Ni₅₂Ir₃₉Ta₉ glass | r2SCAN (remark: a learned potential made the glass; some cells are partly ordered) | electronic density of states at the Fermi energy 1.2 per eV per atom | bare Sommerfeld coefficient 3.5 ×10⁻⁴ k_B/K per atom
orthorhombic CrW(001) slab in Imma, film thickness 4.3 Å | PBEsol+DMFT | coefficient of the T-linear term in the electronic heat capacity 7.162 mJ/(mol K²)
cubic Cu₃Mn in Pm3̄m | r2SCAN, quasi-harmonic to first order, at constant pressure, with the electrons' part, if any | heat capacity at constant pressure at 300 K (r2SCAN) 98.4 J/(mol K)
tetragonal In₅Nb₂ in P4/mbm | r2SCAN | E_above_hull 0.0 meV/atom | cohesive energy 3.69 eV per atom | DOS at E_F 0.46 per eV per atom | Sommerfeld constant without mass enhancement 7.63 mJ/(mol K²) | theoretical density 8.33 g/cm³
trigonal TiZrHfTe₆ in P3m1 | PBEsol+DMFT | coefficient of the T-linear term in the electronic heat capacity 7.632 mJ/(mol K²)
orthorhombic Zn₂Cu₃La in Cmcm | r2SCAN | E_above_hull 14 meV/atom | cohesive energy 3.33 eV per atom | DOS at E_F 0.37 per eV per atom | Sommerfeld constant without mass enhancement 5.28 mJ/(mol K²) | theoretical density 7.57 g/cm³
34.8Nb₂O₅–43.5HfO₂–10.1Ta₂O₅–11.6TiO₂ glass (mol%) | r2SCAN+rVV10 (remark: a learned potential made the glass) | S_vib(300 K) 2.38 k_B per atom | zero-point energy (ZPE) 71.0 meV/atom
Cu6TaNbS8 in P-4m2 | r2SCAN | heat capacity C_v at 50 K 101 J/(mol K) | heat capacity C_v at 100 K 216 J/(mol K) | heat capacity C_v at 200 K 323 J/(mol K) | heat capacity C_v at 298 K 360 J/(mol K) | heat capacity C_v at 600 K 389 J/(mol K) | heat capacity C_v at 1000 K 395 J/(mol K)
Hf2NbSnS8 in P2/m | PBEsol+DMFT | coefficient of the T-linear term in the electronic heat capacity 9.94 mJ/(mol K²)
trigonal SnPdTi₆ in P3 | PBEsol+DMFT | coefficient of the T-linear term in the electronic heat capacity 22.544 mJ/(mol K²)
trigonal Ba₃STe₂ in P3̄m1 | r2SCAN | min. optical phonon freq. at Γ (imag. as negative) 54.68 cm⁻¹ | mean linear thermal expansivity at 300 K 14.15 10⁻⁶/K | α_⊥c(300 K) 14.49 10⁻⁶/K | linear expansion coefficient α_∥c at 300 K 13.46 10⁻⁶/K | Grüneisen constant γ at 300 K 1.441 | C_p at 300 K 149.46 J/(mol K)
rhombohedral Tl₄KRb₃Cl₈ in R3̄m | r2SCAN+rVV10 | phonon entropy S_ph(50 K) 192 J/(mol K) | phonon entropy S_ph(100 K) 398 J/(mol K) | phonon entropy S_ph(200 K) 653 J/(mol K) | phonon entropy S_ph(298 K) 808 J/(mol K) | phonon entropy S_ph(600 K) 1085 J/(mol K) | phonon entropy S_ph(1000 K) 1288 J/(mol K)
Mg2RuAl in Cmcm | PBEsol+DMFT | coefficient of the T-linear term in the electronic heat capacity 3.956 mJ/(mol K²)
monoclinic Sn₃CoTe in P2₁ | r2SCAN+rVV10 | E_above_hull 94 meV/atom | cohesive energy 3.61 eV per atom | DOS at E_F 0.41 per eV per atom | Sommerfeld constant without mass enhancement 4.90 mJ/(mol K²) | theoretical density 7.41 g/cm³ | formation energy with SOC -0.029 eV per atom
orthorhombic FeMnB₂ in Amm2 | r2SCAN | phonon entropy S_ph(50 K) 0.8 J/(mol K) | phonon entropy S_ph(100 K) 8.0 J/(mol K) | phonon entropy S_ph(200 K) 32.4 J/(mol K) | phonon entropy S_ph(298 K) 57.2 J/(mol K) | phonon entropy S_ph(600 K) 114.4 J/(mol K) | phonon entropy S_ph(1000 K) 162.0 J/(mol K)
hexagonal Fe₃Zr₂Si in P6₃/mmc | PBEsol+DMFT | coefficient of the T-linear term in the electronic heat capacity 96.96 mJ/(mol K²)